Computed values

compound	space group	theory	remark	result
In4Sn	C2/m	PET-OMAD-S (machine-learned potential)	doubtful	unit cell volume (Z = 2) 257.7 Å³; volume per atom 25.77 Å³
rhombohedral sodium lithium gold carbide (Na2LiAu3C6)	R32, rhombohedral	GGA-PBEsol	-	unit cell volume (hexagonal axes) 693.2 Å³; number of formula units Z 3; volume per atom 19.26 Å³
tetragonal niobium molybdenum oxide (NbMo2O3)	P4/mmm, tetragonal	GGA-PBEsol	-	unit cell volume (6 atoms) 69.84 Å³
rhombohedral sodium copper beryllium phosphide (Na2CuBe3P3)	R3m, rhombohedral	r2SCAN+rVV10	-	unit cell volume (hexagonal axes, 27 atoms) 425.0 Å³; volume per atom 15.74 Å³
TiTaVN3	Imm2	AM05	-	unit cell volume 114.1 Å³; number of atoms in the cell 12
L10 PdZn	P4/mmm	GGA-PBE	-	unit cell volume 28.84 Å³; number of formula units Z 1; volume per atom 14.42 Å³
AlAuF6	R-3	r2SCAN meta-GGA	-	unit cell volume (hexagonal axes, 24 atoms) 288.0 Å³; volume per atom 12.00 Å³
monoclinic potassium silver copper selenide (KAg2CuSe2)	C2/m, monoclinic	r2SCAN meta-GGA	-	unit cell volume 544.8 Å³; number of atoms in the cell 24
tetragonal cesium magnesium lead phosphide (Cs2MgPbP2)	P-4m2, tetragonal	GGA-PBEsol	-	unit cell volume 189.2 Å³; number of atoms in the cell 6
trigonal cesium rubidium cadmium phosphide (CsRbCd2P2)	P-3m1, trigonal	DFT-LDA	-	unit cell volume 175.2 Å³; number of atoms in the cell 6
hexagonal zirconium vanadium carbide (Zr2VC)	P6_3/mmc, hexagonal	PET-OMat-S (machine-learned potential)	-	unit cell volume 130.3 Å³; number of atoms in the cell 8; volume per atom 16.29 Å³
tetragonal Hg2TeSe	P-4m2, tetragonal	r2SCAN+rVV10	-	unit cell volume 127.3 Å³; number of formula units Z 1